Zn2Sn3O8 (space group P63mc), 119Sn Mössbauer spectrum; r2SCAN meta-GGA; Sn isomer shift relative to CaSnO3 or SnO2: 0.24 mm/s; Sn quadrupole splitting: -0.84 mm/s; EFG tensor eigenvalue Vzz for Sn: 10.0 ×10²¹ V/m²; electric field gradient asymmetry η at the tin nucleus: 0.23